According to r2SCAN, Ho2Zn17 in R-3m has a wavelength of the reflectance dip of 600 nm and a reflectance at the dip of 58 %.
According to r2SCAN, Ta2WFe in #225 has a wavelength of the reflectance dip of 740 nm and a reflectance at the dip of 59 %.
According to r2SCAN, MgRu2P2 in #139 has a wavelength of the reflectance dip of 720 nm and a reflectance at the dip of 38 %.
According to r2SCAN+rVV10, La3Y2ScTe6 in #12 has a wavelength of the reflectance dip of 490 nm and a reflectance at the dip of 11 %.
According to r2SCAN, SmRuGe in P4/nmm has a wavelength of the reflectance dip of 410 nm and a reflectance at the dip of 37 %.
According to r2SCAN, BaCuSi in #198 has a wavelength of the reflectance dip of 690 nm and a reflectance at the dip of 42 %.
At the r2SCAN level, CrMn2FeN in #123 shows a wavelength of the reflectance dip of 670 nm and a reflectance at the dip of 45 %.
According to r2SCAN, NaCu4Sb2 in #166 has a wavelength of the reflectance dip of 660 nm and a reflectance at the dip of 39 %.
At the r2SCAN+rVV10 level, Hg2UF6 in #162 shows a wavelength of the reflectance dip of 680 nm and a reflectance at the dip of 4 %.
At the r2SCAN level, Ca3Ag2Ge in #164 shows a wavelength of the reflectance dip of 410 nm and a reflectance at the dip of 45 %.
According to r2SCAN, Y2NbRu5B2 in #127 has a wavelength of the reflectance dip of 690 nm and a reflectance at the dip of 46 %.
At the r2SCAN level, La3Ni7Ag2 in R-3m shows a wavelength of the reflectance dip of 390 nm and a reflectance at the dip of 52 %.
At the r2SCAN+rVV10 level, LaBiSe in #129 shows a wavelength of the reflectance dip of 490 nm and a reflectance at the dip of 31 %.
At the r2SCAN level, Ti2TaMo2 in #166 shows a wavelength of the reflectance dip of 440 nm and a reflectance at the dip of 52 %.
According to r2SCAN, FeCo3 in I4/mmm has a wavelength of the reflectance dip of 400 nm and a reflectance at the dip of 51 %.
According to r2SCAN, Y5Si3H in P63/mcm has a wavelength of the reflectance dip of 700 nm and a reflectance at the dip of 40 %.